Computed values

| crystal | symmetry | case | functional | remark | result |
|---|---|---|---|---|---|
| trigonal CsBaB₃O₆ | P321 | - | r²SCAN | - | bulk modulus B_0 40 GPa |
| tetragonal MgPt₅As | P4/mmm | - | r²SCAN | - | average phonon frequency of the Mg atoms 260 cm-1; average phonon frequency of the Pt atoms 113 cm-1; average phonon frequency of the As atoms 190 cm-1 |
| orthorhombic Ca₃InN₃ | Cmcm | - | r²SCAN | - | EFG tensor eigenvalue V_zz for In 29.5 ×10²¹ V/m²; (V_xx − V_yy)/V_zz at the In site 0.63; magnitude of the In quadrupole coupling constant 550 MHz; highest nuclear quadrupole resonance frequency of indium 88.7 MHz |
| tetragonal ScIr₂B₂ | I4/mmm | - | r²SCAN | - | unscreened free-carrier plasma energy ħω_p 5.27 eV; unscreened plasma energy (minimum over polarisation directions) 4.74 eV; lowest plasmon energy 8.93 eV; percentage of solar radiation absorbed by an opaque slab 47 %; VLT (10 nm film) 35 %; bandwidth of hyperbolic dispersion 0.00 eV |
| trigonal ordered MgTe₀.₈Se₀.₂ | P3m1 | - | r2SCAN and r2SCAN+rVV10 | - | largest component of the Pockels tensor 0.58 pm/V; maximum n³r 6.19 pm/V; largest n³r divided by the dielectric constant along the field 0.85 pm/V |
| ScOCl | - | ultrathin sheet | PBEsol | - | CBM depth below vacuum 4.03 eV |
| tetragonal RaPbZrTiO₆ | P4mm | - | r²SCAN | - | conduction-band effective mass parallel to the ab plane 0.60 m_0 |
| orthorhombic PbMnO₄ | Pbcn | - | r2SCAN+U | the magnetic order is undecided | total magnetic moment per atom 0.50 μ_B/atom |
| monoclinic Li₂MnScSe₄ | P2/m | - | HSE06 | - | computed energy gap for one spin direction 2.20 eV |
| rhombohedral BaPdCdGa | R3m | +2% uniaxial strain along [0001] | PBEsol | without LO-TO splitting | highest phonon wavenumber at q = 0 (without LO–TO splitting) 178 cm-1 |
| orthorhombic Th₂B₂C₃ | Pnnm | - | r2SCAN with spin–orbit coupling | The undoped crystal's own electrons and holes change the coefficient by 10 μV/K or more up to 10²¹ per cm³ at 300 K, up to 10²¹ at 600 K and up to 10²¹ at 900 K, and the second set's often at heavier doping and lower temperature too. Those values, of which some even have their sign reversed, hang on the overlap, and on giving electrons and holes the same relaxation time. r2SCAN can close a real gap. HSE06 gives these bands no gap | undoped a-axis Seebeck coefficient at room temperature -18 μV/K; undoped a-axis Seebeck coefficient at 600 K -29 μV/K; undoped a-axis Seebeck coefficient at 900 K -34 μV/K; intrinsic b-axis thermopower at room temperature -13 μV/K; intrinsic b-axis thermopower at 600 K -13 μV/K; intrinsic b-axis thermopower at 900 K -3 μV/K |
| orthorhombic SrSi₂O₅ | Cmce | - | r²SCAN | - | r2SCAN-calculated ε_inf 3.19 |
| monoclinic Nd₂Br₅ | P2₁/m | - | HSE06 | 4f moments left out | maximum absolute local magnetic moment on Nd (atomic-sphere integration) 0.18 μ_B |
| hexagonal Sc₃Zr₃RuBi₂ | P-62m | - | r²SCAN | - | 400–700 nm absorption cross section per volume of a sphere in water in the small-particle limit 14 μm²/μm³; 700–1350 nm absorption cross section per volume of a sphere in water in the small-particle limit 5.6 μm²/μm³ |
| tetragonal AlPS₄ | P-42c | F atom occupying a S lattice site (F_S) | r2SCAN+rVV10 with HSE06 band edges | - | PL FWHM (300 K, hole capture, initial charge -1) 0.54 eV |
| cubic V₆FeAl | Pm-3 | - | r²SCAN | - | V 3d partial density of states at the Fermi level per eV per V atom 0.66; Fe 3d partial density of states at the Fermi level per eV per Fe atom 0.35; Al 3p partial density of states at the Fermi level per eV per Al atom 0.094 |
| orthorhombic BaNb₂O₆ | C222₁ | electrons as charge carriers | HSE06 with spin–orbit coupling | - | peak relaxation-time-normalized power factor at room temperature 24 ×10¹⁰ W/(m K² s); peak relaxation-time-normalized power factor at 600 K 37 ×10¹⁰ W/(m K² s); peak relaxation-time-normalized power factor at 900 K 45 ×10¹⁰ W/(m K² s) |
| orthorhombic Sr₂GeO₄ | Pna2₁ | Al atom occupying a Ge lattice site (Al_Ge), site 4a at 0.24 0.72 0.49 | r2SCAN with HSE06 band edges | - | (+/0) donor level above the valence band 0.20 eV; (+/0) donor level below the conduction band 5.27 eV; (0/-) acceptor level above the valence band 1.44 eV; (0/-) acceptor level below the conduction band 4.03 eV |
| melilite-type Ca₂ZnGe₂O₇ | - | - | r²SCAN | - | n_o 1.765; refractive index n_c (E ∥ c) 1.772 |
| cubic Ru₂Si | Fm-3m | at 8 GPa | CHGNet 0.3.0 (machine-learned potential) | - | softest optical mode frequency at q = 0 (negative if unstable) 167.0 cm-1 |
| MoZn13 | C2/m | - | r²SCAN | - | average interband ε₂ between 800 and 2500 nm 41 |
| triclinic BiTaTe₂ | P1 | - | HSE06 | - | computed band-gap energy 0.00 eV |
| triclinic ordered CuIn₀.₅Al₀.₅Se₁.₅S₀.₅(01-1) | P1 | terminated by Se over Al, from the bulk band edges | HSE06 | - | surface IP 5.80 eV |
| orthorhombic C₄H₈N₂O₄ | Pbca | - | HSE06 | - | computed direct gap E_g^dir 6.43 eV; computed band gap in the presence of spin-orbit coupling 6.43 eV |